YBiTe3 (P21/m), at 300 K by r²SCAN+rVV10 => phononic part of the thermal conductivity for heat flow along the crystallographic a axis 1.0 W/m-K, b-axis lattice thermal conductivity 2.0 W/m-K, lattice thermal conductivity along [001] 1.1 W/m-K